Simulation summary

crystal	space group	system	method	remark	result
IrIn$_{2}$O$_{5}$	Pnma, No. 62	-	DFT (r2SCAN)	-	atomic volume 12.1 Å³/atom
Ir$_{4}$LaSrGe$_{4}$	P4/mmm, No. 123	-	DFT (r2SCAN)	-	optical absorption per unit volume of a small spherical particle in water between 400 and 700 nm 15 μm²/μm³; optical absorption per unit volume of a small spherical particle in water between 700 and 1350 nm 6.7 μm²/μm³
LiCs$_{3}$F$_{4}$	C2/m, No. 12	-	DFT (r2SCAN)	-	energy above the hull (EAH) 12 meV atom⁻¹; crystal binding energy relative to isolated atoms 3.82 eV atom⁻¹; ρ$_{calc}$ 4.50 g cm⁻³
GaLaSb$_{2}$	P6/mmm, No. 191	-	r²SCAN+rVV10	-	shortest Ga–Ga distance 2.46 Å; shortest Ga–Sb bond length 2.87 Å; shortest Sb–Sb distance 3.11 Å; shortest La–Sb bond length 3.26 Å
HfLi$_{4}$S$_{4}$	C2/m, No. 12	-	hybrid DFT (HSE06)	-	computed band gap 2.32 eV
AmRbO$_{2}$	R$\bar{3}$m, No. 166	-	DFT (r2SCAN)	-	formation energy per atom -2.54 eV atom⁻¹
Co$_{2}$B(211) covered by YZn(100)	-	-	r²SCAN+rVV10	-	work of separation W$_{sep}$ 3.81 J/m^2; shortest distance across the interface 2.60 Å; contact potential difference Φ(YZn) − Φ(Co$_{2}$B) -1.89 eV
Au$_{2}$Rb$_{6}$Se	Immm, No. 71	(013) surface plane	r²SCAN+rVV10	-	surface formation energy 0.19 J/m^2
Nb$_{12}$Ta$_{6}$Bi$_{4}$O$_{13}$	P4/mmm, No. 123	-	DFT (r2SCAN)	-	bulk elastic modulus 151 GPa
PaNa$_{3}$Ge$_{2}$S$_{6}$	C2/m, No. 12	-	DFT (r2SCAN)	-	zz component of the Pa electric-field-gradient tensor in its principal axis system 17.9 ×10²¹ V/m²; EFG asymmetry parameter η at the Pa site 0.05; zz component of the Ge electric-field-gradient tensor in its principal axis system -0.69 ×10²¹ V/m²; EFG asymmetry parameter η at the Ge site 0.04; Ge quadrupolar coupling constant C$_{Q}$ (absolute value) 3.27 MHz; maximum germanium nuclear quadrupole resonance (NQR) frequency 0.545 MHz
Zn$_{4}$TiHf	F$\bar{4}$3m, No. 216	-	DFT (r2SCAN)	-	mean Bader charge on hafnium atoms 1.16 e; mean Bader charge on titanium atoms 1.02 e; mean Bader charge on zinc atoms -0.55 e
Pd2PtSb	F-43m	-	DFT (r2SCAN)	-	shortest Pd–Pd distance 2.77 Å; shortest Pd–Pt bond length 2.77 Å; shortest Pd–Sb bond length 2.77 Å
SnPb2SSeTe	Amm2	-	hybrid DFT (HSE06)	-	atomic volume 30.0 Å³/atom
ScSrKBr$_{6}$	P$\bar{3}$1c, No. 163	-	r²SCAN+rVV10	-	zz component of the Br electric-field-gradient tensor in its principal axis system 11.3 ×10²¹ V/m²; EFG asymmetry parameter η at the Br site 0.69; Br quadrupolar coupling constant C$_{Q}$ (absolute value) 84.7 MHz; maximum bromine nuclear quadrupole resonance (NQR) frequency 45.6 MHz
Ti$_{2}$AlN(0001)/Gd$_{2}$O$_{3}$(110)	-	-	r²SCAN+rVV10 with HSE06 band edges	this method failed a lab check: a barrier's change between two metals on one substrate; 4f levels left out	barrier height Φ$_{Bn}$ 1.06 eV; barrier height Φ$_{Bp}$ 4.33 eV
Zr2Co2Ga	Immm	-	DFT (r2SCAN)	-	ρ$_{calc}$ 7.69 g cm⁻³; ΔE vs. competing phases 52 meV atom⁻¹; crystal binding energy relative to isolated atoms 5.13 eV atom⁻¹; electronic density of states at the Fermi level N(E$_{F}$) 0.67 per eV per atom
Zn$_{4}$MoZr	F$\bar{4}$3m, No. 216	-	DFT (r2SCAN)	-	Fermi-level density of states 0.38 per eV per atom
Ag$_{6}$Ca$_{2}$Ba	P6/mmm, No. 191	-	DFT (r2SCAN)	-	ħω_p (intraband, unscreened) 4.63 eV; lowest principal unscreened plasma frequency 4.02 eV; first (lowest) plasmon energy 8.29 eV; Q$_{LSP}$ (−ε′/ε″) at 633 nm 0.94; solar-weighted absorptance of an optically thick sample 34 %; visible light transmission (VLT) through a 10 nm film 42 %
Ga$_{2}$Ag$_{3}$Sc$_{2}$	Cmmm, No. 65	-	hybrid DFT (HSE06)	doubtful: it includes the strain energy of another functional's geometry	formation energy per atom -0.35 eV atom⁻¹
InAg$_{2}$Ca	Fm$\bar{3}$m, No. 225	pressurized to 1.5 GPa	hybrid DFT (HSE06)	-	lowest ω$_{opt}$(Γ) (< 0 if imaginary) 71.26 cm^-1
CaTi2O4-type magnesium chromite	-	-	r²SCAN+U	-	bulk/shear modulus ratio 1.93; v$_{l}$ 8.38 km s⁻¹; shear sound velocity 4.64 km s⁻¹; Debye sound velocity v$_{D}$ 5.17 km s⁻¹; θ$_{D}$ 730 K; κ$_{ph}$,min 2.2 W/mK
Al$_{2}$RuHf	I$\bar{4}$m2, No. 119	-	PBEsol+DMFT	-	largest paramagnetic-state d-shell local moment at long times 0.000 Bohr magnetons; largest equal-time local magnetic moment of any d shell 1.466 Bohr magnetons
Lu$_{4}$Ba$_{3}$O$_{9}$	R32, No. 155	(01$\bar{1}$2) surface plane, O-terminated, with Ba beneath, from the bulk band edges	hybrid DFT (HSE06)	-	surface electron affinity 0.25 eV
BaCaBi	I4/mmm	-	r²SCAN+rVV10	-	density of states at the Fermi energy including spin-orbit interaction 0.13 per eV per atom